Computed values

crystal	symmetry	theory	mass per unit volume [g/cm³]	average nearest-neighbor distance [Å]	length of lattice vector a [Å]	b-axis length [Å]	c [Å]	average distance between Sn and its 6 nearest neighbours [Å]
Ge1 Hf1 O8 Si1 Sn1	#35	PBEsol	6.972	1.866	6.410	6.519	5.995	2.059